Computed values

Task: estimate the r2SCAN+U result for Rb2FeF5 (Pnma).
Answer: hole effective mass along the b axis 25 m_e

Task: estimate the r2SCAN+rVV10 result for C17H12O4 (P-1).
Answer: hole mass 11° off the ab-plane normal 2.2 m_e, hole mass along an axis tilted 13° from [1−10] 3.1 m_e and hole mass along an axis tilted 11° from [110] 15 m_e

Task: estimate the DFT (r2SCAN) result for TlCdO(PO4) (C2/c).
Answer: hole effective mass along the b axis 1.3 m_e, hole mass along an axis tilted 2° from [101] 1.7 m_e and hole mass along an axis tilted 3° from [10−1] 3.4 m_e

Q: What does DFT (r2SCAN) give for CaZr2IrO8 (Cmmm)?
A: The hole mass along the a-axis is 0.91 m_e, the hole effective mass along the b axis is 1.0 m_e and the m*h,∥c is 27 m_e.

Task: estimate the r2SCAN+rVV10 result for InBr2F (C2/m).
Answer: hole mass along an axis tilted 4° from [101] 1.2 m_e, hole effective mass along the b axis 5.1 m_e and hole mass along an axis tilted 5° from [10−1] 8.5 m_e

Task: estimate the r2SCAN+rVV10 result for KAuI6 (P-1).
Answer: hole mass along an axis tilted 14° from [10−1] 0.96 m_e, hole mass along an axis tilted 28° from [111] 1.6 m_e and hole mass along an axis tilted 14° from [1−11] 3.3 m_e

Q: What does r2SCAN+rVV10 give for C2H7N7 (Pnma)?
A: The hole effective mass along the b axis is 2.5 m_e.

Task: estimate the DFT (r2SCAN) result for KCd(NO2)3 (R3).
Answer: in-plane (ab) hole effective mass 1.8 m_e and m*h,∥c 1.9 m_e

Q: What does r2SCAN+rVV10 give for PtSnS4 (P2/m)?
A: The hole effective mass at 4 degrees from the crystallographic c direction is 0.41 m_e, the hole effective mass along the b axis is 2.4 m_e and the mh at 4° to the (100) plane normal is 3.1 m_e.

Q: What does r2SCAN+rVV10 give for In2S3 (P61)?
A: The in-plane (ab) hole effective mass is 3.9 m_e and the m*h,∥c is 2.6 m_e.

Q: What does r2SCAN+rVV10 give for Tl4La3YS8 (R-3m)?
A: The in-plane (ab) hole effective mass is 0.61 m_e and the m*h,∥c is 0.27 m_e.

Q: What does r2SCAN+rVV10 give for Cs2AsS5 (P-1)?
A: The hole mass along an axis tilted 24° from [01−1] is 1.3 m_e, the hole mass along an axis tilted 7° from [011] is 2.8 m_e and the hole mass along the a-axis is 22 m_e.

Q: What does DFT (r2SCAN) give for LiAc(CN2)2 (P21/m)?
A: The mh at 6° to the (100) plane normal is 1.3 m_e, the hole effective mass along the b axis is 3.3 m_e and the hole effective mass at 6 degrees from the crystallographic c direction is 3.8 m_e.

Q: What does r2SCAN+rVV10 give for SiH4Te (Amm2)?
A: The m*h,∥c is 1.0 m_e, the hole effective mass along the b axis is 1.1 m_e and the hole mass along the a-axis is 2.8 m_e.

Q: What does DFT (r2SCAN) give for Mg2Nb2O7 (C2/m)?
A: The hole effective mass along the b axis is 1.0 m_e, the hole effective mass at 3 degrees from the crystallographic c direction is 1.8 m_e and the mh at 3° to the (100) plane normal is 5.4 m_e.

Task: estimate the DFT (r2SCAN) result for FeGeOSe (P212121).
Answer: m*h,∥c 2.1 m_e, hole mass along the a-axis 3.6 m_e and hole effective mass along the b axis 4.8 m_e

Task: estimate the r2SCAN+rVV10 result for (NH4)2C6O8N6 (C2/m).
Answer: hole mass along an axis tilted 16° from [10−1] 0.99 m_e, hole effective mass along the b axis 1.4 m_e and hole mass along an axis tilted 31° from [101] 2.5 m_e

Task: estimate the r2SCAN+rVV10 result for C18H34MgN4O14 (P-1).
Answer: effective hole mass along a direction 6° from the a axis 4.4 m_e and hole effective mass at 8° from the normal to the ac plane 15 m_e

Q: What does r2SCAN+rVV10 give for Ba5As2O2 (Ima2)?
A: The hole mass along the a-axis is 0.72 m_e, the m*h,∥c is 1.6 m_e and the hole effective mass along the b axis is 2.5 m_e.

Q: What does r2SCAN+rVV10 give for C2H6CsNO4S2 (P21/c)?
A: The hole effective mass along the b axis is 2.8 m_e and the mh at 13° to the (100) plane normal is 20 m_e.

Q: What does r2SCAN+rVV10 give for RbAuSeS2 (C2/c)?
A: The hole mass along an axis tilted 18° from [101] is 0.63 m_e, the hole effective mass along the b axis is 2.6 m_e and the hole mass along an axis tilted 10° from [10−1] is 3.6 m_e.

Q: What does DFT (r2SCAN) give for Sr10N5BrCl4 (R-3m)?
A: The in-plane (ab) hole effective mass is 10 m_e.

Q: What does r2SCAN+U+rVV10 give for Mg3CoCl8 (R-3m)?
A: The in-plane (ab) hole effective mass is 2.0 m_e and the m*h,∥c is 2.6 m_e.

Task: estimate the r2SCAN+rVV10 result for As2TeSeI2 (Pm).
Answer: hole effective mass along the b axis 0.57 m_e, mh at 16° to the (100) plane normal 0.77 m_e and hole effective mass at 16 degrees from the crystallographic c direction 2.9 m_e